TiNbRu6 in P4/mmm, tetragonal | WC | DOS near E_F (about ±0.2 eV): 1.190 states/eV per atom
TiMoCu in P4/nmm, tetragonal, -1.5% biaxial strain parallel to (100) | LDA | DOS near E_F (about ±0.2 eV): 0.534 states/eV per atom
YPdZn2Al in Imm2, orthorhombic | BEEF-vdW | DOS near E_F (about ±0.2 eV): 0.515 states/eV per atom
Ta2IrAl5 in C2/m, monoclinic, +3.6% uniaxial deformation along [010] | AM05 | DOS near E_F (about ±0.2 eV): 0.557 states/eV per atom
PdNO2F6 in Cmmm, orthorhombic, external pressure of 1.5 GPa | rVV10 | DOS near E_F (about ±0.2 eV): 0.617 states/eV per atom | spin polarization around the Fermi energy: -62.21 % | maximum spin magnetic moment on a single atom: 0.348 μ_B
Zr8OsRu in P-1, +1.6% uniaxial strain along [001], other dimensions held | HSE06 | DOS near E_F (about ±0.2 eV): 0.911 states/eV per atom | strain energy per atom: 4.069 meV per atom | applied uniaxial stress (σ > 0 for tension): 3.597 GPa
VNi in P4/mmm, tetragonal | r2SCAN | DOS near E_F (about ±0.2 eV): 0.882 states/eV per atom | mean magnitude of the group velocity on the Fermi surface: 3.774 10⁵ m/s
Pd3Au4 in Immm, orthorhombic | WC | DOS near E_F (about ±0.2 eV): 0.447 states/eV per atom
IrRu3 in Pm-3m, cubic | r2SCAN+rVV10 | DOS near E_F (about ±0.2 eV): 0.877 states/eV per atom | mean magnitude of the group velocity on the Fermi surface: 6.615 10⁵ m/s
Au2SnSb in R-3m, rhombohedral, -1.5% biaxial strain parallel to (11-20) | PBEsol | DOS near E_F (about ±0.2 eV): 0.457 states/eV per atom | mean magnitude of the group velocity on the Fermi surface: 10.42 10⁵ m/s | strain energy per atom: 3.457 meV per atom | mean in-plane stress σ_∥ (positive = tensile): -1.641 GPa
Pd4Ag in Immm, (010) surface, 7.8 Å film | HSE06 | DOS near E_F (about ±0.2 eV): 0.862 states/eV per atom
CrV3P4 in Pm, +2% biaxial strain in the (001) plane | HSEsol | DOS near E_F (about ±0.2 eV): 0.418 states/eV per atom | strain energy per atom: 9.309 meV per atom | mean in-plane stress σ_∥ (positive = tensile): 5.624 GPa
titanium monosilicide in P4/mmm, tetragonal | PBEsol | DOS near E_F (about ±0.2 eV): 1.059 states/eV per atom
SrNiSi in P4/nmm, tetragonal, +1% biaxial strain parallel to (001) | MS-PBEl | DOS near E_F (about ±0.2 eV): 0.631 states/eV per atom | strain energy per atom: 1.659 meV per atom | mean in-plane stress σ_∥ (positive = tensile): 0.922 GPa
Ba2Ag4InGe3 in P-4m2 | PBEsol | DOS near E_F (about ±0.2 eV): 0.479 states/eV per atom | Hill-averaged shear modulus G_H: 27.81 GPa | aggregate Young's modulus Y (VRH): 72.89 GPa | elastic stiffness constant C11: 103.7 GPa | elastic stiffness constant C12: 29.79 GPa | elastic stiffness constant C13: 54.57 GPa
Pt2AuTe6 in P-31m | r2SCAN | DOS near E_F (about ±0.2 eV): 0.464 states/eV per atom
Ta3W2Mo in P2/m, monoclinic | PBEsol | DOS near E_F (about ±0.2 eV): 0.700 states/eV per atom | Hill-averaged shear modulus G_H: 89.68 GPa | aggregate Young's modulus Y (VRH): 240.8 GPa | Poisson's ratio ν_H in the Hill approximation: 0.343 | v_L (polycrystal): 4.706 km/s | shear sound speed (polycrystalline): 2.303 km/s
Mg4RuCu3 in P4/mmm, tetragonal, at the lattice parameters of Mg4RuAg3 | BEEF-vdW | DOS near E_F (about ±0.2 eV): 0.665 states/eV per atom
GeSi6C in Amm2, orthorhombic, +1.5% strain along [001], no Poisson relaxation | MVS | DOS near E_F (about ±0.2 eV): 0.043 states/eV per atom
BaAuAlH6 in F-43m, cubic | LDA | DOS near E_F (about ±0.2 eV): 0.127 states/eV per atom
Mo2Zn (10-10) in P-3m1, trigonal, 15.3 Å thick | HSE06 | DOS near E_F (about ±0.2 eV): 0.483 states/eV per atom
Ag2CuGeS4 in I-4, on the lattice of Ag2CuSiS4 | r2SCAN+SOC | DOS near E_F (about ±0.2 eV): 0.693 states/eV per atom
Co3NiGe4 in C2/m | r2SCAN | DOS near E_F (about ±0.2 eV): 0.441 states/eV per atom | Hill-averaged shear modulus G_H: 88.11 GPa | aggregate Young's modulus Y (VRH): 224.2 GPa | Poisson's ratio ν_H in the Hill approximation: 0.272 | v_L (polycrystal): 5.793 km/s | shear sound speed (polycrystalline): 3.242 km/s
MgVGe in P4/nmm, tetragonal | HSE06 | DOS near E_F (about ±0.2 eV): 0.437 states/eV per atom | Hill-averaged shear modulus G_H: 59.37 GPa | aggregate Young's modulus Y (VRH): 148.6 GPa | elastic stiffness constant C11: 159.5 GPa | elastic stiffness constant C12: 93.73 GPa | elastic stiffness constant C13: 44.81 GPa
Al2GaP2As in I4mm, tetragonal, +1.5% (110) biaxial strain, out-of-plane dimension fixed | HSE06 | DOS near E_F (about ±0.2 eV): 0.325 states/eV per atom
Mo2VSi2 in P4/mbm, tetragonal | WC | DOS near E_F (about ±0.2 eV): 0.845 states/eV per atom
Zr5TiSn2 in I4/mmm, tetragonal, under +1.5% shear between [001] and [110] | LDA (VWN) | DOS near E_F (about ±0.2 eV): 1.340 states/eV per atom
Y2InN in Cmcm, (110) surface, 10.3 Å film | r2SCAN | DOS near E_F (about ±0.2 eV): 0.624 states/eV per atom
Co4CuAl3 in Pmmm, at 1.5 GPa | AM05+SOC | DOS near E_F (about ±0.2 eV): 0.638 states/eV per atom | maximum spin magnetic moment on a single atom: 0.488 μ_B | magnitude of the largest atomic orbital magnetic moment: 0.031 μ_B
chromium phosphide in Cmcm, orthorhombic | LDA | DOS near E_F (about ±0.2 eV): 0.965 states/eV per atom | mean magnitude of the group velocity on the Fermi surface: 2.414 10⁵ m/s
NbRuNiAl (110) in F-43m, cubic, 8.6 Å thick | LDA | DOS near E_F (about ±0.2 eV): 0.795 states/eV per atom
NbSnSe4, free-standing 2D crystal | PBEsol | DOS near E_F (about ±0.2 eV): 0.418 states/eV per atom